Simulation summary

monoclinic Y₄BiAsTe₂ (P2/m, No. 10) | r²SCAN+rVV10 | V/N 28.4 Å^3/atom